Pb₂Hf₅ZrO₁₄ [Pm, monoclinic] by DFT-PBEsol => unit cell volume 315.4 Å³, number of formula units Z 1
Re₂GaC [P6₃/mmc, hexagonal] by MS1 => unit cell volume 98.40 Å³, number of formula units Z 2
ZrSnO₄ [Pc, monoclinic] by DFT-PBEsol => unit cell volume (12 atoms) 141.0 Å³
Y4AlSb [F-43m] by DFT-r2SCAN => unit cell volume (96 atoms) 2729 Å³
Zn4MnSe4Te [I-4] by PET-OMat-S (machine-learned potential) => unit cell volume 501.8 Å³, number of formula units Z 2
chalcopyrite ZnGeAs₂ by DFT-r2SCAN => unit cell volume 360.5 Å³, number of formula units Z 4
CaAl₂La [Fm-3m, cubic] by DFT-HSE06 => unit cell volume (Z = 4) 424.0 Å³
SrAu₂Zn₂ [Fmmm, orthorhombic] by r2SCAN+rVV10 => unit cell volume (Z = 4) 418.8 Å³
Ta8W [P-31m] by r2SCAN+rVV10 => unit cell volume (Z = 1) 158.5 Å³
LaRuSi₃ [I4mm, tetragonal] by PET-OMAD-S (machine-learned potential) => unit cell volume (10 atoms) 175.7 Å³
ordered Ga₀.₅Al₀.₅As [Pmc2₁, orthorhombic] by PBEsol+D3(BJ) => unit cell volume (8 atoms) 178.9 Å³
YCo₂SnC [Cmcm, orthorhombic] by DFT-r2SCAN => unit cell volume 304.8 Å³, number of formula units Z 4, volume per atom 15.24 Å³
Cs₂LaReN₄ [Pmn2₁, orthorhombic] by DFT-r2SCAN => unit cell volume 730.9 Å³, number of formula units Z 4
Ga₅RuO₄ [P-42m, tetragonal] by DFT-r2SCAN => unit cell volume (10 atoms) 138.1 Å³
HfTa₂Sb [P4₂/mmc, tetragonal] by r2SCAN+rVV10 => unit cell volume (Z = 2) 151.8 Å³, volume per atom 18.98 Å³
Sr₃Y₂Pt₄ [C2/m, monoclinic] by DFT-PBEsol => unit cell volume 478.2 Å³, number of atoms in the cell 18